Simulation summary

[r2SCAN with independent particles and G0W0's gap, at long wavelengths] BaSrPI (R-3m), gap: G0W0, wavelength: 450, thickness: 500: long-wavelength refractive index (IPA) = 2.23, zero-frequency birefringence at the independent-particle level = 0.000
[r2SCAN with independent particles and HSE06's gap, at long wavelengths] MgSiF6 (R-3), gap: HSE06, wavelength: 157, thickness: 500: long-wavelength refractive index (IPA) = 1.36, zero-frequency birefringence at the independent-particle level = 0.001
[r2SCAN+rVV10 with independent particles and HSE06's gap, at long wavelengths] tetragonal CsPb2Br5 (I4/mcm), gap: HSE06, wavelength: 589, thickness: 500: long-wavelength refractive index (IPA) = 2.16, zero-frequency birefringence at the independent-particle level = 0.082
[r2SCAN with independent particles and HSE06's gap, at long wavelengths] Ca2 N3 Ta1 (C2/m), gap: HSE06, wavelength: 589, thickness: 500: long-wavelength refractive index (IPA) = 2.75, zero-frequency birefringence at the independent-particle level = 0.100
[r2SCAN with independent particles and HSE06's gap, at long wavelengths] Ba1 S2 (I4/mcm), gap: HSE06, wavelength: 589, thickness: 500: long-wavelength refractive index (IPA) = 2.21, zero-frequency birefringence at the independent-particle level = 0.173